Calculated properties

We ran PBEsol+SOC on HfMnCoPt (space group Pmmm, No. 47) (lattice fixed to that of VMnCoPt) and found that its near-Fermi-level density of states (DOS, window half-width ≈ 0.2 eV) is 0.811 states/eV per atom, its maximum site-projected spin moment is 1.769 Bohr magnetons and its largest orbital moment magnitude on any atom is 0.050 Bohr magnetons.
We ran vdW-DF-cx on AuAgPdSn (space group Ama2, No. 40) and found that its near-Fermi-level density of states (DOS, window half-width ≈ 0.2 eV) is 0.388 states/eV per atom.
We ran rev-vdW-DF2 on CaAg₄P₂ (space group Cmmm, No. 65) (under 2.5 GPa) and found that its near-Fermi-level density of states (DOS, window half-width ≈ 0.2 eV) is 0.253 states/eV per atom.
We ran DFT-HSE06 on LiZr3 (space group P63/mmc) (remark: doubtful: the average over energy may be far from the value at the Fermi level itself, and can even change the other way) and found that its near-Fermi-level density of states (DOS, window half-width ≈ 0.2 eV) is 1.040 states/eV per atom.